## RbYS2 (space group R-3m)
GGA-PBEsol results
polycrystalline shear modulus in the Voigt-Reuss-Hill approximation: 28.79 GPa
Hill Young's modulus E_H: 71.60 GPa
C11: 90.15 GPa
C12: 24.85 GPa
C13: 26.37 GPa

## Pb2WO5 (space group C2/m)
r²SCAN results
calculated density: 7.98 g/cm^3
energy above the lowest-energy combination of other phases: 4 meV/atom
cohesive energy per atom: 5.35 eV per atom

## mcbirneyite (Cu3V2O8)
r²SCAN results
heat of formation: -1.7 eV per atom

## Ta3Ru2W (space group P4/mmm)
MACE-MPA-0 (machine-learned potential) results
wavenumber of the lowest-lying optical phonon at the Brillouin zone centre (negative if imaginary): 62.39 cm-1

## KPaF6 (space group P-31c)
r²SCAN results
calculated density: 3.03 g/cm^3
energy above the lowest-energy combination of other phases: 30 meV/atom
cohesive energy per atom: 5.39 eV per atom

## HfZrAs2Br2 (space group P2/m), 2D sheet, 1-layer
MACE-MPA-0 (machine-learned potential) results
remark: doubtful: it includes the strain energy of another functional's geometry
heat of formation: -0.9 eV per atom

## Hg9Te (space group P2_1)
GGA-PBEsol results
calculated density: 12.42 g/cm^3
DOS at the Fermi level: 0.27 per eV per atom

## Li5NCl2 (space group R-3m)
GGA-PBEsol results
atomic volume: 13 Å3/atom

## NaAs (space group P2_1/c)
HSEsol results
computed lowest direct bandgap: 1.23 eV
calculated density: 3.54 g/cm^3
energy above the lowest-energy combination of other phases: -49 meV/atom

## calcium-ferrite-type CaCo2O4
r²SCAN+U results
calculated density: 5.64 g/cm^3
energy above the lowest-energy combination of other phases: 39 meV/atom

## Y2C2IBr (space group Cm), 2D sheet, 1-layer
PBE+D3(BJ) results
cleavage energy E_cl: 0.3 J m-2

## CaTbBiTe (space group P4/mmm), temperature: 300
scattering in proportion to the density of states in PBEsol with spin-orbit coupling results
Seebeck coefficient S at room temperature and zero doping for a scattering rate proportional to the density of states: -28 uV/K

## Cd4P2Se (space group P4_2/nmc)
r²SCAN results
m_e*: 0.06 mₑ

## NiPtCl6 (space group R-3)
r²SCAN+rVV10 results
calculated density: 4.83 g/cm^3
energy above the lowest-energy combination of other phases: 50 meV/atom
cohesive energy per atom: 3.14 eV per atom

## TiWC (space group P3m1)
r²SCAN results
orientationally averaged ρλ figure of merit: 52.38 10⁻¹⁶ Ω m²
ρλ perpendicular to the c-axis: 56.21 10⁻¹⁶ Ω m²
c-axis resistivity–mean free path product: 46.10 10⁻¹⁶ Ω m²
Poisson's ratio (Voigt–Reuss–Hill average): 0.282
polycrystalline longitudinal elastic wave velocity v_l: 6.330 km/s
v_t (polycrystal): 3.489 km/s

## Mg2PI (space group R-3m)
GGA-PBEsol results
C13: 20.96 GPa
C33: 79.90 GPa
C44: 16.10 GPa
Poisson's ratio (Voigt–Reuss–Hill average): 0.266
polycrystalline longitudinal elastic wave velocity v_l: 4.747 km/s
v_t (polycrystal): 2.680 km/s